DFT results

We ran r2SCAN+SOC on holes in Cs2Mg(H2P2O7)2·2H2O (space group P-1) (remark: The holes are so heavy that they may hop rather than move in bands, which the calculation assumes) and found that its maximum PF/τ at 300 K is 1.7 ×10¹⁰ W/(m K² s), its maximum PF/τ at 600 K is 1.5 ×10¹⁰ W/(m K² s) and its maximum PF/τ at 900 K is 1.6 ×10¹⁰ W/(m K² s).
When holes in MgSeO4 (space group Pnma) is calculated with HSE06+SOC, the maximum PF/τ at 300 K is 12 ×10¹⁰ W/(m K² s) and the maximum PF/τ at 600 K is 20 ×10¹⁰ W/(m K² s).
When electrons in Sr(HSeO3)2 (space group P-1) is calculated with HSE06+SOC, the maximum PF/τ at 300 K is 11 ×10¹⁰ W/(m K² s), the maximum PF/τ at 600 K is 15 ×10¹⁰ W/(m K² s) and the maximum PF/τ at 900 K is 17 ×10¹⁰ W/(m K² s).
We ran HSE06+SOC on holes in SrZrV2O8 (space group C2/m) and found that its peak relaxation-time-normalized power factor at 300 K with S at least 100 μV K⁻¹ in absolute value is 8.8 ×10¹⁰ W/(m K² s).